{"compound": "Al1 As1 In2 N2", "space_group": "Imm2", "method": "PET-MAD-S 1.6 (machine-learned potential)", "unit cell volume [Å³]": 207.1, "number of atoms in the cell": 12}
{"compound": "C16H10ClNO2", "space_group": "P-1", "method": "r2SCAN+rVV10", "unit cell volume (Z = 2) [Å³]": 615.6}
{"compound": "AlGa3N3P", "space_group": "Cm", "method": "PBEsol", "unit cell volume [Å³]": 210.5, "number of atoms in the cell": 16}
{"compound": "holmium indium telluride HoInTe2", "space_group": "R-3m", "method": "r2SCAN+rVV10", "unit cell volume (hexagonal axes, Z = 3) [Å³]": 396.4, "volume per atom [Å³]": 33.03}
{"compound": "zirconium tungsten vanadium carbide ZrW2VC4", "space_group": "C2/m", "method": "MACE-MPA-0 (machine-learned potential)", "unit cell volume [Å³]": 171.2, "number of atoms in the cell": 16}
{"compound": "hafnium titanium oxide Hf2TiO6", "space_group": "Pbcn", "method": "r2SCAN+rVV10", "unit cell volume [Å³]": 406.8, "number of formula units Z": 4, "volume per atom [Å³]": 11.30}
{"compound": "Na1 O4 P1 Zn1", "space_group": "P21/c", "method": "r2SCAN", "unit cell volume [Å³]": 381.6, "number of formula units Z": 4, "volume per atom [Å³]": 13.63}
{"compound": "S1 Sb2 Se2", "space_group": "C2/m", "method": "rVV10", "unit cell volume (Z = 4) [Å³]": 562.1}
{"compound": "cesium tin antimonide CsSnSb", "space_group": "P63mc", "method": "r2SCAN", "unit cell volume (Z = 2) [Å³]": 251.0, "volume per atom [Å³]": 41.83}
{"compound": "Mo2 Re2 S5 Se2 Te1", "space_group": "Pm", "method": "r2SCAN+D3(BJ)", "unit cell volume (12 atoms) [Å³]": 231.4, "volume per atom [Å³]": 19.28}
{"compound": "magnesium cobalt oxide MgCoO2", "space_group": "Pmn21", "method": "rigid-ion Morse (force field)", "remark": "not the ground state", "unit cell volume (Z = 2) [Å³]": 100.5, "volume per atom [Å³]": 12.56}
{"compound": "Cu1 Ge1 P1 Te1", "space_group": "R3m", "method": "vdW-DF3-opt2", "unit cell volume (hexagonal axes, 12 atoms) [Å³]": 281.2}
{"compound": "gold tin antimonide Au4SnSb", "space_group": "P4mm", "method": "PET-MAD-S 1.6 (machine-learned potential)", "unit cell volume [Å³]": 124.9, "number of formula units Z": 1, "volume per atom [Å³]": 20.82}
{"compound": "intermetallic Ti2NbAl2", "space_group": "Immm", "method": "r2SCAN", "unit cell volume (Z = 2) [Å³]": 165.8, "volume per atom [Å³]": 16.58}
{"compound": "aluminum antimonide AlSb", "space_group": "P42/mnm", "method": "r2SCAN", "unit cell volume [Å³]": 248.6, "number of formula units Z": 4, "volume per atom [Å³]": 31.08}
{"compound": "Bi5 O2 S5", "space_group": "C2/m", "method": "r2SCAN", "unit cell volume [Å³]": 551.3, "number of formula units Z": 2}